Computed values

When monoclinic Ca2ScTaN4(31-1) (P2/m) (terminated by Ca2ScTaN4 over Ca2ScTaN4, from the bulk band edges) is calculated with HSE, the surface ionization potential (IP) is 3.31 eV.
We ran r²SCAN on the (001) surface of SrFe2As2 (I4/mmm) and found that its surface ionization potential (IP) is 1.31 eV.